r2SCAN meta-GGA run on zirconium rhodium germanide (Zr2Rh5Ge) in Pbam finished: shear modulus = 94.1 GPa, Young's modulus = 247 GPa, Poisson ratio (ν) = 0.31, density = 10.5 g/cm3, bulk modulus B = 216 GPa, universal anisotropy = 0.24
r2SCAN meta-GGA run on alpha-quartz BeF2 finished: shear modulus = 25 GPa, Young's modulus = 56 GPa
r²SCAN+rVV10 run on Y6Bi3Sb2Te in C2/m finished: shear modulus = 39.9 GPa, Young's modulus = 98.9 GPa, Poisson ratio (ν) = 0.24, density = 7.00 g/cm3, bulk modulus B = 63.6 GPa, universal anisotropy = 1.1
r2SCAN meta-GGA run on Ca6GaAl in I4/mmm finished: shear modulus = 17.1 GPa, Young's modulus = 41.7 GPa, Poisson ratio (ν) = 0.22, density = 2.07 g/cm3, bulk modulus B = 24.7 GPa, universal anisotropy = 0.68